Calculations on tetragonal Hf1 Mg1 Y2 in P4/mmm with DFT (r2SCAN) yield a plasma frequency of 2.01 eV, a Fermi velocity v$_F$ (rms) of 3.06 ×10⁵ m/s, a bulk resistivity × electron mean free path of 41.2 ×10⁻¹⁶ Ω m², a lowest plasma frequency ω$_p$ of 1.60 eV, a largest principal plasma frequency of 2.18 eV and a resistivity–mean free path product along the best axis of 33.9 ×10⁻¹⁶ Ω m².
Calculations on La4PdSn in P21/m with DFT (r2SCAN) yield a plasma frequency of 1.90 eV, a Fermi velocity v$_F$ (rms) of 2.06 ×10⁵ m/s, a bulk resistivity × electron mean free path of 30.0 ×10⁻¹⁶ Ω m², a lowest plasma frequency ω$_p$ of 1.79 eV, a largest principal plasma frequency of 2.11 eV and a resistivity–mean free path product along the best axis of 25.3 ×10⁻¹⁶ Ω m².